DFT results

compound  symmetry  case  theory  remark  result
AgBaInTe3  #11  -  r2SCAN+rVV10  -  bulk over shear modulus 1.98; longitudinal sound speed 3.05 km/s; transverse sound speed 1.68 km/s; mean sound speed 1.87 km/s; Debye temperature 175 K; minimum lattice thermal conductivity 0.35 W/(m K)
MgO4V2  #1  -  DFT-HSE06  -  computed least direct gap 2.73 eV
magnesium tungstate (MgWO4)  #15  -  rVV10  -  lowest optical phonon at the zone centre (negative if imaginary) 76.87 cm⁻¹
Co (0001) (P63/mmc) on top of CaCl2 (010) (Pnnm)  -  -  r2SCAN+rVV10  this method failed a lab check: work of separation  work of separation 0.625 J/m²
F13Fe4K  #82  -  DFT-r2SCAN  -  largest spin moment on one atom 4.240 μB
CuMgP  #129  -  DFT-PBEsol  -  shear modulus (Hill average) 47.62 GPa; Young's modulus (Hill average) 123.4 GPa; elastic constant C11 182.5 GPa; elastic constant C12 33.70 GPa; elastic constant C13 75.93 GPa; elastic constant C33 174.2 GPa
MnS4TiV  #8  -  DFT-r2SCAN  -  nearest neighbours (Ti–S) 2.38 Å; nearest neighbours (Mn–S) 2.42 Å; nearest neighbours (V–S) 2.42 Å
Al3AuLa2Pt4  #115  -  DFT-r2SCAN  -  mean Bader charge (La) 1.65 e; mean Bader charge (Pt) -1.93 e; mean Bader charge (Au) -0.78 e; mean Bader charge (Al) 1.74 e
FNaNiO4S  #15  -  r2SCAN+U shifted to the HSE06 gap  -  refractive index at long wavelengths 1.61; electronic permittivity 2.60; refractive index at 589 nm 1.63; birefringence at long wavelengths 0.020; birefringence at 589 nm 0.022; Abbe number 67
wolframite-type GaTaO4  P2/c  -  r2SCAN+rVV10  -  computed smallest direct gap 4.301 eV
BiCaO3  #146  mobile electrons  r2SCAN with spin–orbit coupling  -  highest power factor over relaxation time (300 K) 14 ×10¹⁰ W/(m K² s); highest power factor over relaxation time (600 K) 13 ×10¹⁰ W/(m K² s); highest power factor over relaxation time (900 K) 10 ×10¹⁰ W/(m K² s)
VNi2Rh  Pmmn  -  DFT-r2SCAN  -  reflectance (450 nm) 72 %; reflectance (550 nm) 70 %; reflectance (633 nm) 68 %; reflectance (650 nm) 67 %